Computed values

Within r2SCAN meta-GGA, CsCl-type TlYb is found to have an energy above the convex hull of 0.0 meV atom⁻¹, a cohesive energy of 2.59 eV atom⁻¹, a DOS at the Fermi level of 0.71 per eV per atom, an unrenormalised electronic heat capacity coefficient of 3.34 mJ/(mol K²), a crystallographic density D_x of 11.43 g/cm³ and a SOC-corrected formation energy of -0.587 eV atom⁻¹. Co₁₃Ni₃ (Amm2) was studied in r2SCAN meta-GGA, where its energy above the convex hull equals 25 meV atom⁻¹, its cohesive energy equals 4.70 eV atom⁻¹, its DOS at the Fermi level equals 0.73 per eV per atom, its unrenormalised electronic heat capacity coefficient equals 27.5 mJ/(mol K²) and its crystallographic density D_x equals 9.20 g/cm³.